With DFT (r2SCAN), we obtain for MgSSc3 in Cmcm a volume of the unit cell of 445.1 Å³ and a number of formula units Z of 4.
Calculations on BiI2SeTl in P21/m with rev-vdW-DF2 yield a volume of the unit cell of 375.5 Å³ and a number of atoms in the cell of 10.
With MACE-MPA-0 (machine-learned potential), we obtain for monoclinic CoGe a volume of the unit cell (16 atoms) of 211.6 Å³.
Calculations on HfPdS4 in P-3m1 with optB86b-vdW yield a volume of the unit cell (Z = 1) of 122.0 Å³.